Simulation summary

Formula & Symmetry & Functional & Result \\
\hline
Ba3Ga2Al4 & C2/m & r²SCAN & average partial charge on barium by Bader partitioning 1.14 e; average partial charge on gallium by Bader partitioning -1.64 e; average partial charge on aluminum by Bader partitioning -0.03 e \\
Mg₂EuSb₂ & P3̄m1, #164 & r2SCAN+rVV10 & average partial charge on europium by Bader partitioning 1.35 e; average partial charge on magnesium by Bader partitioning 1.55 e; average partial charge on antimony by Bader partitioning -2.23 e \\
CsB9H14 & P-1 & r²SCAN & average partial charge on cesium by Bader partitioning 0.90 e; average partial charge on boron by Bader partitioning 0.87 e; average partial charge on hydrogen by Bader partitioning -0.62 e \\
Rh₃MgB & Pm3̄m, #221 & r²SCAN & average partial charge on magnesium by Bader partitioning 1.63 e; average partial charge on rhodium by Bader partitioning -0.54 e; average partial charge on boron by Bader partitioning -0.01 e \\
CrLa₃C₃ & Cmcm, #63 & r²SCAN & average partial charge on lanthanum by Bader partitioning 1.49 e; average partial charge on chromium by Bader partitioning 0.77 e; average partial charge on carbon by Bader partitioning -1.75 e \\
LiK₂SbO₄ & I4̄, #82 & r²SCAN & average partial charge on potassium by Bader partitioning 0.85 e; average partial charge on lithium by Bader partitioning 0.90 e; average partial charge on antimony by Bader partitioning 2.74 e; average partial charge on oxygen by Bader partitioning -1.33 e \\
Sn₄InPt₃Sr₂ & P4̄m2, #115 & r²SCAN & average partial charge on strontium by Bader partitioning 1.43 e; average partial charge on platinum by Bader partitioning -1.37 e; average partial charge on indium by Bader partitioning 0.16 e; average partial charge on tin by Bader partitioning 0.27 e \\
PtIr₂Fe₃ & P4/mmm, #123 & r²SCAN & average partial charge on iron by Bader partitioning 0.80 e; average partial charge on iridium by Bader partitioning -0.80 e; average partial charge on platinum by Bader partitioning -0.79 e \\